Computed values

Formula, Space group, System, Method, Remark, Result
tetragonal SrCuAsF, P4/nmm, -, SevenNet-0 (machine-learned potential), -, lowest optical phonon at the zone centre (negative if imaginary) 55.87 cm⁻¹
Zr2RuCo3, R-3m, -, HISS, "doubtful: the cells may be in different spin or electronic states, so their differences needn't come from the stated change", lowest optical phonon at the zone centre (negative if imaginary) 75.53 cm⁻¹
orthorhombic ordered Ba0.5Ca0.5ZrO3, Amm2, -, SevenNet-l3i5 (machine-learned potential), -, lowest optical phonon at the zone centre (negative if imaginary) -93.75 cm⁻¹
β-MoB, -, +1.2% biaxial strain in the (100) plane, PBEsol, -, lowest optical phonon at the zone centre (negative if imaginary) 202.9 cm⁻¹
orthorhombic YCuHfS4, Imma, -, r2SCAN, -, lowest optical phonon at the zone centre (negative if imaginary) 52.92 cm⁻¹; mean lattice thermal conductivity at 300 K 2.496 W/(m K); mean lattice thermal conductivity at 300 K with a single isotope of each element 2.501 W/(m K)
hexagonal ordered W0.5Mo0.5S2, P-6m2, -, GFN1-xTB (tight binding), doubtful: it relaxed to a cell whose proportions differ from the given one's by over 8%, lowest optical phonon at the zone centre (negative if imaginary) 22.72 cm⁻¹
TiTeHBr, R3m, on the lattice of ZrTeHBr, r2SCAN+D3(BJ), -, lowest optical phonon at the zone centre (negative if imaginary) 95.20 cm⁻¹
trigonal ZrPt2S5Se, P3m1, on the lattice of TiPt2S5Se, rVV10, -, lowest optical phonon at the zone centre (negative if imaginary) 31.49 cm⁻¹
gamma′-Pt3Al, -, -0.8% biaxial strain in the (110) plane, r2SCAN, -, lowest optical phonon at the zone centre (negative if imaginary) 97.01 cm⁻¹
MgHfIrZn, F-43m, -, optPBE-vdW, -, lowest optical phonon at the zone centre (negative if imaginary) 99.08 cm⁻¹
trigonal W5MoN6, P3m1, -, PBEsol, -, lowest optical phonon at the zone centre (negative if imaginary) 32.63 cm⁻¹; resistivity from phonons at 300 K (in the basal plane) 61.63 μΩ cm; resistivity from phonons at 300 K (along c) 39.47 μΩ cm; electron-phonon coupling constant λ 1.205; electrons' mean free path at 300 K 2.008 nm
Cs2KRbSe2, P-4m2, on the lattice of Cs2KRbTe2, r2SCAN, -, lowest optical phonon at the zone centre (negative if imaginary) 14.41 cm⁻¹; mean electronic relative permittivity 3.082; long-wavelength refractive index (mean over directions) 1.756